First-principles data

HSEsol+SOC gives AlAuTa2 in #35 a N(E) within ~0.2 eV of EF of 0.351 states/eV per atom and an average electron speed at the Fermi level of 5.089 10⁵ m/s. r2SCAN with HSE06 band edges gives a S monovacancy (V_S) in alpha-sodium antimony disulfide (at the chemical potential limit most favorable to the defect) a formation energy for EF in the middle of the band gap of 0.83 eV.